DFT results

[GGA-PBEsol] rhombohedral palladium sulfide (Pd3S2) (space group R32): unit cell volume (hexagonal axes) = 250.6 Å³, number of atoms in the cell = 15
[GGA-PBE] trigonal HfSiCSn (space group P3m1): unit cell volume (4 atoms) = 76.01 Å³, volume per atom = 19.00 Å³
[r²SCAN+rVV10] tetragonal cesium lithium chloride (CsLi3Cl4) (space group I-4m2): unit cell volume = 376.0 Å³, number of formula units Z = 2
[RPBE] rhombohedral GeSc2TiO6 (space group R3): unit cell volume (hexagonal axes, 30 atoms) = 372.8 Å³